Computed values

- tetragonal SnGeO4 (space group I-4m2), -0.8% biaxial strain in the (001) plane: PBEsol on HSE06 bands + SOC directionally averaged electron mobility at room temperature 278.3 cm2/V·s, mean mobility of electrons parallel to the strained plane at room temperature 264.5 cm2/V·s, electron mobility perpendicular to the strained plane at room temperature 306.0 cm2/V·s